[r2SCAN+U] triclinic V3UO10 (P-1): average volume of uranium atoms by Bader partitioning = 14.3 Å³, average volume of vanadium atoms by Bader partitioning = 6.7 Å³, average volume of oxygen atoms by Bader partitioning = 13.6 Å³